Computed values

Compound  Space group  Case  Functional  Result
YPdGe  Imm2  -  DFT (r2SCAN)  ρ_calc 7.63 g/cc; ΔE vs. competing phases -51 meV/atom; crystal binding energy relative to isolated atoms 5.08 eV per atom; total DOS at the Fermi energy 0.36 per eV per atom
InNbS2  P-6m2  -  DFT (r2SCAN)  ρ_calc 5.60 g/cc; ΔE vs. competing phases 38 meV/atom; crystal binding energy relative to isolated atoms 4.69 eV per atom; total DOS at the Fermi energy 0.40 per eV per atom
SrFeO2F  Ima2  -  DFT (r2SCAN)  ρ_calc 5.20 g/cc; ΔE vs. competing phases 74 meV/atom; crystal binding energy relative to isolated atoms 5.32 eV per atom
Pb2ThTe4  I-42d  no spin  r2SCAN+rVV10  ρ_calc 8.48 g/cc; crystal binding energy relative to isolated atoms 4.05 eV per atom
orthorhombic SmMn₂SiC  #63  -  DFT (PBE)  ρ_calc 7.03 g/cc; ΔE vs. competing phases -56 meV/atom; total DOS at the Fermi energy 0.59 per eV per atom
C14 Laves phase TiCr₂  -  -  DFT (r2SCAN)  ρ_calc 6.34 g/cc; ΔE vs. competing phases 103 meV/atom; crystal binding energy relative to isolated atoms 3.78 eV per atom; total DOS at the Fermi energy 0.53 per eV per atom
CaAl2Se4  I-4  -  DFT (PBEsol)  ρ_calc 3.844 g/cc; average nearest-neighbour interatomic distance 2.471 Å; a-axis length 6.588 Å; c 8.159 Å; average nearest-neighbor distance at the 4-coordinate Ca site 2.956 Å
monoclinic CuV₂O₆  #14  -  r2SCAN+U  ρ_calc 3.84 g/cc; ΔE vs. competing phases 107 meV/atom
tetragonal TiGeTe  #129  -  optB86b-vdW  ρ_calc 7.11 g/cc; total DOS at the Fermi energy 0.32 per eV per atom
orthorhombic Sc₂Mo₃Ge₄  #62  -  DFT (r2SCAN)  ρ_calc 7.49 g/cc; ΔE vs. competing phases -90 meV/atom; crystal binding energy relative to isolated atoms 5.07 eV per atom; total DOS at the Fermi energy 0.34 per eV per atom
Ni3PbBiSe2  R-3m  -  DFT (r2SCAN)  ρ_calc 9.46 g/cc; crystal binding energy relative to isolated atoms 3.67 eV per atom; total DOS at the Fermi energy 0.293 per eV per atom
monoclinic CuCoF₆  #12  -  r2SCAN+U  ρ_calc 4.05 g/cc
tetragonal SrCaRhH₅  #129  -  DFT (r2SCAN)  ρ_calc 3.85 g/cc; ΔE vs. competing phases 0 meV/atom; crystal binding energy relative to isolated atoms 3.30 eV per atom
Cs3Sn2I9  R3m  -  r2SCAN+rVV10  ρ_calc 4.83 g/cc; ΔE vs. competing phases 15 meV/atom; crystal binding energy relative to isolated atoms 2.66 eV per atom; total DOS at the Fermi energy 0.26 per eV per atom
monoclinic Na₇Fe₂O₂F₉  #12  -  r2SCAN+U  ρ_calc 2.91 g/cc; ΔE vs. competing phases 117 meV/atom
La2LuTiO6  P21/c  -  DFT (r2SCAN)  ρ_calc 7.31 g/cc; ΔE vs. competing phases 27 meV/atom; crystal binding energy relative to isolated atoms 7.02 eV per atom
orthorhombic RbCuZrSe₃  #63  -  r2SCAN+rVV10  ρ_calc 5.31 g/cc; ΔE vs. competing phases -83 meV/atom; crystal binding energy relative to isolated atoms 4.50 eV per atom
hexagonal Hf₆CuGa₂  #189  -  DFT (r2SCAN)  ρ_calc 12.13 g/cc; ΔE vs. competing phases 34 meV/atom; crystal binding energy relative to isolated atoms 5.63 eV per atom; total DOS at the Fermi energy 0.71 per eV per atom
Cs2ScAlS4  I-4  -  r2SCAN+rVV10  ρ_calc 3.16 g/cc; crystal binding energy relative to isolated atoms 4.40 eV per atom
hexagonal Fe₃GaTe₂  #194  -  r2SCAN+rVV10  ρ_calc 6.90 g/cc; ΔE vs. competing phases 78 meV/atom; crystal binding energy relative to isolated atoms 3.90 eV per atom; total DOS at the Fermi energy 0.59 per eV per atom
rhombohedral TiTa₂C₂  #166  -  DFT (r2SCAN)  ρ_calc 11.65 g/cc; ΔE vs. competing phases -24 meV/atom; crystal binding energy relative to isolated atoms 8.02 eV per atom; total DOS at the Fermi energy 0.19 per eV per atom
orthorhombic MgSnAsP  #24  -  DFT (r2SCAN)  ρ_calc 3.93 g/cc; ΔE vs. competing phases 3 meV/atom; crystal binding energy relative to isolated atoms 3.22 eV per atom
MnRh2O4  Fd-3m  -  r2SCAN+U  ρ_calc 6.70 g/cc; ΔE vs. competing phases -18 meV/atom
tetragonal YOCl  #129  -  DFT (r2SCAN)  ρ_calc 4.59 g/cc; ΔE vs. competing phases 17 meV/atom; crystal binding energy relative to isolated atoms 6.18 eV per atom